First-principles data

r2SCAN meta-GGA gives N2ScTi (space group R-3m, #166) a Sc phonon band center of 297 cm^-1, a Ti phonon band center of 258 cm^-1 and a N phonon band center of 513 cm^-1. DFT-LDA predicts that Fe4PdPt (space group F-43m, #216) (ε = +2% along [001], all other strain components zero) has a total magnetic moment per atom of 1.62 μB/atom. r2SCAN meta-GGA predicts that Ga2Ni3Sc (space group P6/mmm, #191) has a L* (CIELAB colour) of 75, a CIE 1976 a* coordinate of 0.00, a colour coordinate b* of 9 and a CIELAB chroma C* of 9. r²SCAN+rVV10 shifted to the HSE06 gap gives Ba2SnTe2S2 (space group P21/m) a calculated absorption onset relative to the band gap of 0.76 eV, a threshold energy for direct absorption of 10 per micrometer of 2.50 eV, an α_dir(589 nm) of 0.88 per μm and a η_max of an ideal 0.5 μm thick solar cell (direct transitions only) of 15.6 %. HSE06 hybrid DFT predicts that ZnGeAsP (space group Cc) has a calculated band gap of 1.61 eV. r2SCAN meta-GGA gives AsGe2P3Zn2 (space group C2, #5) a per-axis rms displacement of Zn atoms from equilibrium at 0 K of 0.046 Å, a per-axis rms displacement of Ge atoms from equilibrium at 0 K of 0.040 Å, a per-axis rms displacement of As atoms from equilibrium at 0 K of 0.040 Å and a per-axis rms displacement of P atoms from equilibrium at 0 K of 0.047 Å. r²SCAN+rVV10 predicts that Ag2CdBr5 (space group Cmcm) has a mean atomic volume of 29.7 Å^3/atom. PET-OMAD-S (machine-learned potential) predicts that Cl2Cs (space group C2/m, #12) has a lowest optical-branch frequency at the BZ center (negative for an imaginary mode) of 22.85 cm^-1. r²SCAN+U gives F8Mn3Zn (space group C222, #21) (300 K) a cubic force at classical thermal amplitudes (% of harmonic) of 24, a four-phonon percentage of the total scattering rate of heat-carrying phonons of 14 and a coherence contribution to lattice thermal conductivity in percent of 15. HSE06 hybrid DFT gives a F-on-S substitution in Ag2BeS4Sn (space group I-4, #82) a (+1/0) CTL above the VBM of 1.08 eV, a (+1/0) CTL below the CBM of 1.00 eV, a (0/−1) CTL above the VBM of 1.13 eV and a (0/−1) CTL below the CBM of 0.95 eV. r²SCAN+U gives BaF8Tl2W (space group P-1, #2) an energy above hull (E_hull) of 50 meV/atom and a mass per unit volume of 6.45 g/cm3. r2SCAN meta-GGA gives F6LiSb (space group R-3, #148) a first-neighbor distance r(Sb–F) of 1.89 Å and a first-neighbor distance r(Li–F) of 2.01 Å. G₀W₀@r²SCAN gives GeO6Th2 (space group Ccce, #68) (start: r²SCAN, carriers: holes) a m_h* (G0W0, lightest direction) of 1.49 m_e, a one-shot GW effective mass of holes in the heaviest direction of 7.35 m_e, an assured DOS mass m_d* for holes from G₀W₀ of 2.76 m_e, a p-type Fermi surface complexity factor N_v*K* from G0W0 of 1.1 and an assured hole Fermi-surface complexity factor N_v*K* at the G₀W₀ level of 1.1. HSE06 hybrid DFT gives a Cu2GeMgSe4(101) slab (space group I-42m, #121) (outermost layer Cu, subsurface Se, from the bulk band edges) a valence band maximum below the vacuum level of 6.09 eV. r²SCAN+rVV10 gives P4/nmm ZrS(001) on P-3m1 PtS2(0001) (remark: this method failed a lab check: work of separation) a work per unit area to separate the interface into two free surfaces of 0.60 J m⁻². r²SCAN+rVV10 predicts that Cl9Cs3Nb2 (space group P63/mmc, #194) has a separation of the two highest valence bands in the VBM spin channel of 0.00 eV. r²SCAN+rVV10 predicts that C27H28AsI2PPd (space group P1) has an energy above hull (E_hull) of 153 meV/atom, a cohesive energy E_c of 4.82 eV per atom, a mass per unit volume of 2.05 g/cm3 and a formation energy with SOC of -0.026 eV per atom. r2SCAN meta-GGA gives interstitial Li in Ruddlesden-Popper Ba2O4Zr (space group I4/mmm, #139) a ΔV on adding one Li atom of 2.8 Å3 and a change in total magnetization of the cell upon insertion of one Li atom of 0.00 Bohr magnetons. an optimally tuned hybrid (PBE-based, with a spin-orbit correction) gives AgGa5S8 (space group P-42m, #111) a min. direct gap minus E_g (optimally tuned hybrid DFT) of 0.26 eV. r2SCAN meta-GGA gives La3Si4Sn2 (space group C2/m, #12) (lattice parameters set to La3Ga4Sn2 values) an average DOS within approximately ±0.2 eV of the Fermi level of 0.525 states/eV per atom. r2SCAN meta-GGA gives BBaGa2Ru2 (space group P4/mmm, #123) a Ru quadrupolar coupling constant C_Q (absolute value) of 83.9 MHz, a maximum ruthenium nuclear quadrupole resonance (NQR) frequency of 22.9 MHz, an electric field gradient (EFG) V_zz at gallium nuclei of 1.25 ×10²¹ V/m², a Ga quadrupolar asymmetry parameter η_Q of 0.00, a Ga quadrupolar coupling constant C_Q (absolute value) of 5.17 MHz and a maximum gallium nuclear quadrupole resonance (NQR) frequency of 2.59 MHz. HSE06 hybrid DFT predicts that O6Rh2Te (space group P42/mnm, #136) has a calculated lowest direct bandgap of 1.71 eV. r2SCAN meta-GGA gives Ag5F2O4V (space group Amm2, #38) an energy above hull (E_hull) of 24 meV/atom, a cohesive energy E_c of 3.88 eV per atom and a mass per unit volume of 6.69 g/cm3. r²SCAN with spin–orbit coupling predicts that holes in C20H26O16Zn2 (space group P-1, #2) (remark: The holes are so heavy that they may hop rather than move in bands, which the calculation assumes) has a thermoelectric power (TEP) at 600 K with doping of 1e+18 per cubic centimetre of 723 μV K⁻¹, a thermoelectric power (TEP) at 600 K with doping of 1e+19 per cubic centimetre of 525 μV K⁻¹, a thermoelectric power (TEP) at 600 K with doping of 1e+20 per cubic centimetre of 325 μV K⁻¹ and a thermoelectric power (TEP) at 600 K with doping of 1e+21 per cubic centimetre of 108 μV K⁻¹.